formula, space group, system, method, remark, result
orthorhombic ThReB4, #65, n-type conduction, r2SCAN + spin-orbit coupling, "The undoped crystal's own electrons and holes change the coefficient by 10 μV/K or more up to 10²¹ per cm³ at 300 K, up to 10²¹ at 600 K and up to 10²¹ at 900 K, and the second set's often at heavier doping and lower temperature too. Those values hang on the overlap, and on giving electrons and holes the same relaxation time. r2SCAN can close a real gap. HSE06 gives these bands no gap", maximum PF/τ at 300 K 0.77 ×10¹⁰ W/(m K² s); maximum PF/τ at 600 K 1.8 ×10¹⁰ W/(m K² s); maximum PF/τ at 900 K 2.8 ×10¹⁰ W/(m K² s)
FeRuRh4, Pmmm, -, r2SCAN meta-GGA, -, main component V_zz of the EFG tensor at Fe 1.51 ×10²¹ V/m²; Fe-site field-gradient asymmetry parameter 0.28; main component V_zz of the EFG tensor at Ru 2.28 ×10²¹ V/m²; Ru-site field-gradient asymmetry parameter 0.98; absolute value of the nuclear quadrupole coupling constant of ruthenium 25.4 MHz; highest pure quadrupole resonance frequency of ruthenium 6.74 MHz
tetragonal Zn3SnS4, #121, -, HSE06 hybrid DFT, -, lowest zone-center optical phonon frequency (negative if imaginary) 58.63 1/cm
monoclinic ordered Na0.5Li0.5VSe1.5S0.5, #12, "+3% biaxial strain in the (001) plane, other dimensions held", GW (G₀W₀@HSE06), -, theoretical minimum direct energy gap 1.069 eV
monoclinic Ca2HoTaO6, #14, -, r2SCAN meta-GGA, -, average on-site force constant of Ca 120 N/m; average on-site force constant of Ho 267 N/m; average on-site force constant of Ta 479 N/m; average on-site force constant of O 188 N/m
In2Al5As7, I-4m2, -, DFT (PBEsol), -, V/N 24.2 A^3/atom
tetragonal LuNi4As2, #136, "(210) surface, no spin", r2SCAN meta-GGA, -, workfunction 3.89 eV
kyanite (Al2SiO5), P-1, at 600 K, r2SCAN meta-GGA, -, κ_ph ∥ a 11 W/(m K); κ_L along b 9.9 W/(m K); lattice part of the thermal conductivity along c 11 W/(m K)
CdHgS2, Pna21, "(100) surface, 7.2 Å film", HSE06 hybrid DFT, -, theoretical band-gap energy 2.01 eV
orthorhombic FrCuInF6, #74, -, r2SCAN meta-GGA, -, "effective hole mass along the crystallographic c axis 12 m0; effective hole mass parallel to b 15 m0; a-axis hole mass m_h,a 44 m0"
trigonal Rb3HgPd2F9, #164, -, r2SCAN meta-GGA, -, valence-band separation E_v1 − E_v2 within the VBM spin channel 0.00 eV
R-3m Ba3As2O8(0001) on P63/mmc MoS2(0001), -, -, r2SCAN+rVV10 with HSE06 band edges, -, band offset VBM(film) − VBM(substrate) -0.07 eV; band offset CBM(film) − CBM(substrate) 4.75 eV
cubic MnNiCuAl, #216, -, r2SCAN meta-GGA, -, theoretical band-gap energy 0.00 eV
YVSbO6, Cc, -, r2SCAN+U, -, main component V_zz of the EFG tensor at Sb -6.86 ×10²¹ V/m²; Sb-site field-gradient asymmetry parameter 0.68; absolute value of the nuclear quadrupole coupling constant of antimony 90.0 MHz; highest pure quadrupole resonance frequency of antimony 25.1 MHz
KHTeOF4, P21, holes, HSE06 + spin-orbit coupling, "The holes are so heavy that they may hop rather than move in bands, which the calculation assumes", Seebeck coefficient S at T = 600 K and doping concentration 1e+18 cm⁻³ 836 μV/K; Seebeck coefficient S at T = 600 K and doping concentration 1e+19 cm⁻³ 638 μV/K; Seebeck coefficient S at T = 600 K and doping concentration 1e+20 cm⁻³ 439 μV/K; Seebeck coefficient S at T = 600 K and doping concentration 1e+21 cm⁻³ 238 μV/K
tetragonal BaGe2P2, #105, "missing germanium atom (V_Ge), site 4e at 0.17 0.5 0.62", r2SCAN with HSE06 band edges, -, (+/2+) double donor level above the valence band 0.26 eV; (+/2+) double donor level below the conduction band 0.99 eV; (0/+) donor level above the valence band 0.35 eV; (0/+) donor level below the conduction band 0.90 eV
P21/c XeF4(10-2) on Pbam PbZrO3(100), -, -, r2SCAN+rVV10 with HSE06 band edges, -, band offset VBM(film) − VBM(substrate) -2.98 eV; band offset CBM(film) − CBM(substrate) -1.86 eV
monoclinic CaLaFeSnO6, #7, -, r2SCAN+U shifted to the HSE06 gap, -, direct-transition absorption onset at α = 1 × 10⁴ cm⁻¹ 3.88 eV; theoretical excess of the optical onset over the energy gap 0.08 eV; direct-transition absorption onset at α = 10 × 10⁴ cm⁻¹ 4.51 eV; direct absorption coefficient at 589 nm 0.00 per μm; η_max of an ideal 0.5 μm thick solar cell (direct transitions only) 0.1 %
monoclinic TiSeO5, #15, -, DFT (PBEsol), -, ΔE_f -1.66 eV atom⁻¹
triclinic C15H15FN2O2, #2, -, r2SCAN+rVV10 shifted to the HSE06 gap, -, "principal refractive index at 589 nm (48° from a) 1.59; n (λ = 589 nm, E at 40° to b) 1.79; principal refractive index at 589 nm (43° from a) 1.88"
orthorhombic MoP2, #36, -, HSE06 + spin-orbit coupling, -, intrinsic σ/τ along the a axis at 300 K 61 ×10¹⁸ per Ω m s; intrinsic σ/τ along the a axis at 600 K 62 ×10¹⁸ per Ω m s; intrinsic σ/τ along the a axis at 900 K 64 ×10¹⁸ per Ω m s; intrinsic σ/τ along b at 300 K 44 ×10¹⁸ per Ω m s; intrinsic σ/τ along b at 600 K 46 ×10¹⁸ per Ω m s; intrinsic σ/τ along b at 900 K 48 ×10¹⁸ per Ω m s
monoclinic Sc6BiSb2Te3, #12, -, r2SCAN+rVV10, -, PDOS(E_F) of tellurium 5p orbitals per eV per atom of Te 0.065
tetragonal Cu5AlS4, #82, -, HSE06 hybrid DFT, -, theoretical lowest direct bandgap 2.48 eV
monoclinic K3AcNp2Se6, #12, -, r2SCAN+rVV10, -, energy above the ground-state hull 7 meV atom⁻¹; energy of cohesion 4.62 eV atom⁻¹; ρ 5.67 g/cm^3; energy of formation including the spin-orbit interaction -1.861 eV atom⁻¹